Calculated properties

When HfTaGa6 [Fm-3m] (without spin polarization) is calculated with DFT-PBE, the shear modulus is 12 GPa and the Young's modulus is 35 GPa.